Q: What does r2SCAN+rVV10 give for dysprosium(III) bromide (DyBr₃) [C2/m] (remark: 4f levels left out)?
A: The distance to the convex hull is 0.0 meV per atom and the crystal density is 4.88 g/cc.
In experiments on DyBr3 (FeCl3 type, R-3), the density is 4.78 g/cm³.

Task: estimate the r2SCAN+rVV10 result for C₂H₈N₂ [P2₁/c].
Answer: distance to the convex hull 86 meV per atom, energy of cohesion 3.85 eV/atom and crystal density 1.21 g/cc

Task: estimate the r2SCAN meta-GGA result for scheelite samarium vanadate (remark: 4f levels left out).
Answer: distance to the convex hull 21 meV per atom and crystal density 5.91 g/cc

Q: What does r2SCAN+rVV10 give for Ca₂Bi₂Se₅ [P3̄m1]?
A: The distance to the convex hull is 15 meV per atom, the energy of cohesion is 3.83 eV/atom, the crystal density is 5.94 g/cc and the SOC-corrected formation energy is -1.207 eV/atom.

Task: estimate the r2SCAN meta-GGA result for sodium tetrahydrogallate (NaGaH₄) [Cmcm].
Answer: distance to the convex hull 0.0 meV per atom, energy of cohesion 2.37 eV/atom and crystal density 2.06 g/cc

Task: estimate the r2SCAN+rVV10 result for RbZnBrCl2 [P21/m].
Answer: distance to the convex hull 32 meV per atom, energy of cohesion 2.99 eV/atom and crystal density 3.28 g/cc

Q: What does r2SCAN meta-GGA give for cubic spinel zinc gallate?
A: The distance to the convex hull is 0.0 meV per atom, the energy of cohesion is 4.66 eV/atom and the crystal density is 6.18 g/cc.
Experimentally, ZnGa2O4 (Fd-3m) has a density of 6.1544 g/cm³.

Q: What does r2SCAN+rVV10 give for KLiCdS₂ [C2/m]?
A: The distance to the convex hull is 34 meV per atom, the energy of cohesion is 3.21 eV/atom and the crystal density is 3.03 g/cc.

Task: estimate the r2SCAN+U result for CuOsF₆ [P3̄1c].
Answer: distance to the convex hull 29 meV per atom, crystal density 5.89 g/cc and SOC-corrected formation energy -1.882 eV/atom

Q: What does r2SCAN+rVV10 give for Rb4MnAs2S8 [P-1]?
A: The distance to the convex hull is 7 meV per atom, the energy of cohesion is 3.43 eV/atom and the crystal density is 3.16 g/cc.

Q: What does r2SCAN+rVV10 give for C₁₆H₁₂N₄S₂ [P1̄]?
A: The distance to the convex hull is 179 meV per atom, the energy of cohesion is 5.21 eV/atom and the crystal density is 1.53 g/cc.

Task: estimate the r2SCAN meta-GGA result for Ca₅As₄P₄ [C2/m].
Answer: distance to the convex hull 0.0 meV per atom, energy of cohesion 3.77 eV/atom and crystal density 3.34 g/cc

Task: estimate the r2SCAN+U result for Cs₃Na₂UCl₉ [P3̄m1].
Answer: distance to the convex hull 25 meV per atom and crystal density 3.43 g/cc

Task: estimate the r2SCAN+rVV10 result for indium monofluoride (InF) [Aem2].
Answer: distance to the convex hull 73 meV per atom, energy of cohesion 3.59 eV/atom and crystal density 5.84 g/cc

Task: estimate the r2SCAN meta-GGA result for Ca₂PdF₆ [Cmce].
Answer: distance to the convex hull 10 meV per atom, energy of cohesion 4.80 eV/atom and crystal density 4.12 g/cc

Q: What does r2SCAN+rVV10 give for Tl₂InPuBr₈ [P2/m]?
A: The distance to the convex hull is 94 meV per atom, the energy of cohesion is 3.14 eV/atom, the crystal density is 5.49 g/cc and the SOC-corrected formation energy is -1.195 eV/atom.